With r²SCAN, we obtain for the palladium indium antimonide Pd2InSb [P-6m2] a shear modulus of 30.3 GPa, a Young's modulus of 83.6 GPa, a Poisson ratio of 0.38, a density of 9.23 g/cm³, a hydrostatic bulk modulus of 115 GPa and a universal anisotropy index of 2.6.
Calculations on Ca2Ir2Si2C [C2/m] with r²SCAN yield an interband ε2 (3 eV) of 11 and an interband ε2 (5 eV) of 7.9.
Calculations on BaHSI [P63mc] with MS-B86bl yield a volume of 36 Å³ per atom.
Calculations on monolayer GaS stacked on monolayer SiH with r2SCAN+rVV10 with HSE06 band edges (remark: this method failed a lab check: barrier for holes) yield a hole barrier from the lower sheet into the upper of 1.262 eV.
Calculations on Sc3Ti2TaN6 [C2/m] with r²SCAN yield a resistivity times mean free path along worst axis of 11.5 ×10⁻¹⁶ Ω m².
With rev-vdW-DF2, we obtain for Bi7SbTe12 [Pm] a formation energy of -0.2 eV per atom.
With r2SCAN+rVV10, we obtain for C13H9CoNO5 [Imma] a formation energy of -0.3 eV per atom.
With r²SCAN, we obtain for KBaEuWO6 [F-43m] a magnetic moment of 0.6 μB per atom.